DFT results

## tetragonal Nb3Ru4Cu (No. 139)
r2SCAN results
Ru-site Vzz: 3.31 ×10²¹ V/m²
ηQ(Ru): 0.56
absolute value of the nuclear quadrupole coupling constant of ruthenium: 36.8 MHz
maximum ruthenium nuclear quadrupole resonance (NQR) frequency: 10.5 MHz
Cu-site Vzz: 0.68 ×10²¹ V/m²
ηQ(Cu): 0.00

## orthorhombic LaTiO2N (No. 24)
r2SCAN results
La-site Vzz: -7.86 ×10²¹ V/m²
ηQ(La): 0.95
absolute value of the nuclear quadrupole coupling constant of lanthanum: 39.2 MHz
maximum lanthanum nuclear quadrupole resonance (NQR) frequency: 7.58 MHz
Ti-site Vzz: 2.32 ×10²¹ V/m²
ηQ(Ti): 0.80

## Fe(SeO3)2 (P21/c)
r2SCAN+U results
Fe-site Vzz: 1.04 ×10²¹ V/m²
ηQ(Fe): 0.09
Se-site Vzz: -34.6 ×10²¹ V/m²
ηQ(Se): 0.15

## monoclinic Ho2Mo2C3 (No. 12)
r2SCAN results
Mo-site Vzz: -18.1 ×10²¹ V/m²
ηQ(Mo): 0.34
absolute value of the nuclear quadrupole coupling constant of molybdenum: 9.63 MHz
maximum molybdenum nuclear quadrupole resonance (NQR) frequency: 2.83 MHz

## hexagonal Ti2Mn3Si (No. 194)
r2SCAN results
Ti-site Vzz: -1.25 ×10²¹ V/m²
ηQ(Ti): 0.51
absolute value of the nuclear quadrupole coupling constant of titanium: 7.44 MHz
maximum titanium nuclear quadrupole resonance (NQR) frequency: 1.55 MHz
Mn-site Vzz: -4.28 ×10²¹ V/m²
ηQ(Mn): 0.24

## triclinic C19H16FN3O (No. 2)
r2SCAN+rVV10 results
O-site Vzz: -17.0 ×10²¹ V/m²
ηQ(O): 0.04
absolute value of the nuclear quadrupole coupling constant of oxygen: 10.6 MHz
maximum oxygen nuclear quadrupole resonance (NQR) frequency: 3.16 MHz
F-site Vzz: 27.1 ×10²¹ V/m²
ηQ(F): 0.26

## monoclinic Cs2Sr2NpS6 (No. 12)
r2SCAN+rVV10 results
Cs-site Vzz: -10.4 ×10²¹ V/m²
ηQ(Cs): 0.37
absolute value of the nuclear quadrupole coupling constant of cesium: 0.863 MHz
maximum cesium nuclear quadrupole resonance (NQR) frequency: 0.182 MHz
Sr-site Vzz: 3.47 ×10²¹ V/m²
ηQ(Sr): 0.05

## monoclinic Mg2Ni3Al9 (No. 15)
r2SCAN results
Mg-site Vzz: -0.21 ×10²¹ V/m²
ηQ(Mg): 0.91
absolute value of the nuclear quadrupole coupling constant of magnesium: 1.01 MHz
maximum magnesium nuclear quadrupole resonance (NQR) frequency: 0.272 MHz